Computed values

[r2SCAN] FePd8 intermetallic (I4/mmm) (remark: metallic, and in good metals electrons carry most of the heat): electronic thermal conductivity by Wiedemann Franz at 300 K (PBEsol) = 120 W/(m K), bulk over shear modulus = 2.87, longitudinal sound speed = 4.89 km/s, transverse sound speed = 2.38 km/s, mean sound speed = 2.68 km/s, Debye temperature = 325 K, minimum lattice thermal conductivity = 0.90 W/(m K)
[r2SCAN] TiRuIrPt intermetallic (Pmmm) (remark: metallic, and in good metals electrons carry most of the heat): electronic thermal conductivity by Wiedemann Franz at 300 K = 45 W/(m K), bulk over shear modulus = 1.72, longitudinal sound speed = 5.73 km/s, transverse sound speed = 3.28 km/s, mean sound speed = 3.64 km/s, Debye temperature = 446 K, minimum lattice thermal conductivity = 1.2 W/(m K)
[r2SCAN+rVV10] titanium telluride (TiTe4) (P4/mcc) (remark: metallic, and in good metals electrons carry most of the heat): electronic thermal conductivity by Wiedemann Franz at 300 K (r2SCAN) = 7.6 W/(m K), bulk over shear modulus = 1.45, longitudinal sound speed = 3.21 km/s, transverse sound speed = 1.93 km/s, mean sound speed = 2.13 km/s, Debye temperature = 206 K, minimum lattice thermal conductivity = 0.41 W/(m K)
[r2SCAN] Ge3NTi5 (P6_3/mcm) (remark: metallic, and in good metals electrons carry most of the heat): electronic thermal conductivity by Wiedemann Franz at 300 K = 11 W/(m K), bulk over shear modulus = 1.43, longitudinal sound speed = 7.09 km/s, transverse sound speed = 4.27 km/s, mean sound speed = 4.72 km/s, Debye temperature = 581 K, minimum lattice thermal conductivity = 1.5 W/(m K)
[r2SCAN] BaCuIn3 intermetallic (I4mm) (remark: metallic, and in good metals electrons carry most of the heat): electronic thermal conductivity by Wiedemann Franz at 300 K = 47 W/(m K), bulk over shear modulus = 1.73, longitudinal sound speed = 3.57 km/s, transverse sound speed = 2.04 km/s, mean sound speed = 2.27 km/s, Debye temperature = 226 K, minimum lattice thermal conductivity = 0.48 W/(m K)
[r2SCAN] YNi2Ga5 intermetallic (Immm) (remark: metallic, and in good metals electrons carry most of the heat): electronic thermal conductivity by Wiedemann Franz at 300 K = 49 W/(m K), bulk over shear modulus = 2.05, longitudinal sound speed = 4.98 km/s, transverse sound speed = 2.71 km/s, mean sound speed = 3.02 km/s, Debye temperature = 357 K, minimum lattice thermal conductivity = 0.91 W/(m K)
[r2SCAN] CTeZr2 (P6_3/mmc) (remark: metallic, and in good metals electrons carry most of the heat): electronic thermal conductivity by Wiedemann Franz at 300 K = 41 W/(m K), bulk over shear modulus = 1.47, longitudinal sound speed = 6.07 km/s, transverse sound speed = 3.62 km/s, mean sound speed = 4.01 km/s, Debye temperature = 454 K, minimum lattice thermal conductivity = 1.1 W/(m K)
[r2SCAN] Mg2Pd2Pt4B (I4/mmm) (remark: metallic, and in good metals electrons carry most of the heat): electronic thermal conductivity by Wiedemann Franz at 300 K = 53 W/(m K), bulk over shear modulus = 3.00, longitudinal sound speed = 4.50 km/s, transverse sound speed = 2.16 km/s, mean sound speed = 2.43 km/s, Debye temperature = 296 K, minimum lattice thermal conductivity = 0.82 W/(m K)
[r2SCAN] TaMo2 intermetallic (P4/mmm) (remark: metallic, and in good metals electrons carry most of the heat): electronic thermal conductivity by Wiedemann Franz at 300 K = 150 W/(m K), bulk over shear modulus = 2.37, longitudinal sound speed = 5.59 km/s, transverse sound speed = 2.90 km/s, mean sound speed = 3.25 km/s, Debye temperature = 381 K, minimum lattice thermal conductivity = 0.99 W/(m K)